Simulation summary

According to r2SCAN+rVV10, P63mc AlN(10-10) on R-3m RbErS2(10-11) has a work of separation of 0.73 J/m², a shortest distance across of 2.29 Å and an interface dipole of 1.25 eV.
According to r2SCAN+SOC, electrons in MgZrN2 (space group I41/amd) (remark: The undoped crystal's own electrons and holes change the coefficient by 10 μV/K or more up to 10¹⁸ per cm³ at 900 K, and the second set's often at heavier doping and lower temperature too. Those values hang on the gap, and on giving electrons and holes the same relaxation time. r2SCAN usually makes a gap too narrow. HSE06 gives these bands a gap of 1.57 eV) has a highest power factor over relaxation time (300 K) of 3.5 ×10¹⁰ W/(m K² s), a highest power factor over relaxation time (600 K) of 9.6 ×10¹⁰ W/(m K² s) and a highest power factor over relaxation time (900 K) of 17 ×10¹⁰ W/(m K² s).
According to DFT (r2SCAN), cubic GaV4S8 (110) (outermost layer S, subsurface S and V) has a tensile surface stress averaged over directions of -0.2 N/m.
At the DFT (r2SCAN) level, Mg14HfCu (space group Amm2, No. 38) shows a volume of 21 Å³/atom.
According to r2SCAN+rVV10 shifted to the HSE06 gap, C18H22CoN4O16 (space group P-1) has a refractive index at long wavelengths of 1.66, an electronic permittivity of 2.76, a refractive index at 589 nm of 1.70, a birefringence at long wavelengths of 0.346, a birefringence at 589 nm of 0.385 and an onset of direct absorption at 1 per μm of 2.59 eV.
According to r2SCAN+rVV10 with HSE06 band edges, F_Te in HgCd2Te3 (space group Cmc2_1, No. 36) (at (0, 0.17, 0.37) on Wyckoff site 4a, growth optimized to form this defect) has a formation energy with Fermi level in mid gap of 1.24 eV.
At the DFT (r2SCAN) level, LaYPt (space group P4/nmm) shows a states at Fermi level with spin-orbit coupling of 1.10 per eV per atom and a cohesive energy with spin-orbit coupling of 5.27 eV/atom.
At the DFT (r2SCAN) level, Rb3NpO4(OH)2·3H2O (space group C2/c, No. 15) shows a bulk over shear modulus of 2.47, a longitudinal sound speed of 3.25 km/s, a transverse sound speed of 1.66 km/s, a mean sound speed of 1.86 km/s, a Debye temperature of 239 K and a minimum lattice thermal conductivity of 0.68 W/(m K).
At the DFT (r2SCAN) level, Pd6Cu5Au (space group Cmmm, No. 65) shows an absorption of a small sphere in water (400 to 700 nm) of 19 μm²/μm³ and an absorption of a small sphere in water (700 to 1350 nm) of 5.2 μm²/μm³.
At the hybrid DFT (HSE06) level, C20H26O16Zn2 (1-10) (space group P-1, No. 2) (outermost layer O (out of ZnC3HO2), subsurface H, C, O, ZnC3HO (out of ZnC3HO2) and CO, from the bulk band edges) shows a surface ionization energy of 6.5 eV.
According to DFT (PBEsol), Al6N4PAs (space group P3m1, No. 156) has a lowest optical phonon at the zone centre (negative if imaginary) of 36.00 cm⁻¹.
At the DFT (r2SCAN) level, Ca2Pd3AgGe4 (space group P-4m2, No. 115) shows a width of hyperbolic range of 0.00 eV and a mean interband ε2 from 800 to 2500 nm of 37.